Calculated properties

Within r2SCAN, from the Fermi surface, tetragonal Sc₂AuZn (space group P4/mmm, No. 123) is found to have a mean intraband plasma frequency of 3.71 eV.

Within r2SCAN+rVV10, from the Fermi surface, Rh2CuSn2 (space group Pmma) is found to have a mean intraband plasma frequency of 4.56 eV.

Within r2SCAN, from the Fermi surface, Ti3PdAl4 (space group P4/mmm) is found to have a mean intraband plasma frequency of 3.93 eV.